Simulation summary

When C24H14O (P21) is calculated with r²SCAN+rVV10, the Vzz at the O nucleus is 15.2 ×10²¹ V/m², the oxygen electric field gradient (EFG) asymmetry parameter is 0.61, the O quadrupolar coupling constant CQ (absolute value) is 9.43 MHz and the maximum oxygen nuclear quadrupole resonance (NQR) frequency is 2.66 MHz. When C4H14Cl2N2OV (No. 15) is calculated with r²SCAN+rVV10, the Vzz at the N nucleus is -6.20 ×10²¹ V/m², the nitrogen electric field gradient (EFG) asymmetry parameter is 0.39, the N quadrupolar coupling constant CQ (absolute value) is 3.07 MHz, the maximum nitrogen nuclear quadrupole resonance (NQR) frequency is 2.60 MHz, the Vzz at the V nucleus is 6.89 ×10²¹ V/m² and the vanadium electric field gradient (EFG) asymmetry parameter is 0.50.